Calculated properties

Task: estimate the DFT-HSE06 result for HfTaNbAu (space group F-43m).
Answer: unit cell volume 293.4 Å³ and number of formula units Z 4

Task: estimate the r2SCAN+U result for FeCrO4 (space group Pc).
Answer: conventional cell volume 117.1 Å³ and number of atoms in the cell 12

Q: What does r2SCAN+rVV10 give for DyY3S6 (space group P21/m)?
A: The unit cell volume is 426.6 Å³ and the number of atoms in the cell is 20.

Q: What does r2SCAN+U give for SrCr$_2$O$_4$ (space group Pnma, #62)?
A: The volume of the unit cell is 307.2 Å³, the number of formula units Z is 4 and the volume per atom is 10.97 Å³.

Q: What does DFT-r2SCAN give for zinc silicon phosphide (space group Fdd2, #43)?
A: The unit-cell volume (32 atoms) is 605.4 Å³ and the volume per atom is 18.92 Å³.

Q: What does rigid-ion Morse (force field) give for Ba3NiO4 (space group R-3c)?
A: The cell volume V (hexagonal axes, 48 atoms) is 909.3 Å³.

Task: estimate the DFT-r2SCAN result for HfMnIr$_2$ (space group Fm-3m, #225).
Answer: unit cell volume 253.8 Å³ and number of atoms in the cell 16

Task: estimate the PET-OMat-S (machine-learned potential) result for CoAgCu$_2$ (space group Pmm2, #25).
Answer: unit cell volume (Z = 1) 52.89 Å³

Q: What does DFT-r2SCAN give for SrPdAl$_6$ (space group P4/mmm, #123)?
A: The unit cell volume (Z = 1) is 159.8 Å³.

Task: estimate the HSE12s result for Mg$_2$GdPd (space group I4/mmm, #139).
Answer: unit cell volume (8 atoms) 168.1 Å³

Task: estimate the DFT (LDA) result for Ba$_2$HfZrO$_6$ (space group P4/mmm, #123).
Answer: volume of the unit cell 141.3 Å³ and number of formula units Z 1

Q: What does DFT-PBEsol give for Hf$_3$O (space group P312, #149)?
A: The cell volume is 400.2 Å³ and the number of atoms in the cell is 24.

Task: estimate the DFT-r2SCAN result for Pd$_3$Zn$_2$Al (space group P4/mmm, #123).
Answer: conventional cell volume (Z = 1) 84.18 Å³ and volume per atom 14.03 Å³

Task: estimate the WC result for SrVZnF$_6$ (space group P312, #149).
Answer: unit cell volume 130.5 Å³ and number of formula units Z 1

Task: estimate the DFT-r2SCAN result for Sc2GaS (space group C2/m).
Answer: cell volume (Z = 2) 153.4 Å³

Task: estimate the DFT-r2SCAN result for Ti5Ga3B (space group P63/mcm).
Answer: conventional cell volume 270.2 Å³ and number of formula units Z 2

Task: estimate the DFT-HSE06 result for Zn2Te7O16 (space group C2).
Answer: unit-cell volume 852.5 Å³ and number of formula units Z 2

Q: What does r2SCAN+U give for NiCoO$_3$ (space group R3, #146)?
A: The cell volume V (hexagonal axes, 30 atoms) is 264.9 Å³.

Q: What does DFT-r2SCAN give for Ti$_3$Si$_2$ (space group P4/mbm, #127)?
A: The unit-cell volume is 151.3 Å³, the number of atoms in the cell is 10 and the volume per atom is 15.13 Å³.

Task: estimate the DFT-r2SCAN result for skutterudite CeRu4P12.
Answer: volume of the conventional unit cell (34 atoms) 524.6 Å³ and volume per atom 15.43 Å³

Q: What does r2SCAN+rVV10 give for ordered CrSeI$_{0.5}$Br$_{0.5}$ (space group Pmm2, #25)?
A: The unit cell volume (6 atoms) is 153.1 Å³.

Q: What does PET-OMAD-S (machine-learned potential) give for HfRu$_2$Ge (space group Fm-3m, #225)?
A: The unit cell volume (Z = 4) is 236.5 Å³.

Q: What does MACE-MPA-0 (machine-learned potential) give for Co$_3$Ni (space group P4/mmm, #123)?
A: The cell volume is 43.73 Å³ and the number of formula units Z is 1.

Q: What does PBE+U give for NaLiVF$_6$ (space group P1, #1)?
A: The unit-cell volume (27 atoms) is 345.9 Å³ and the volume per atom is 12.81 Å³.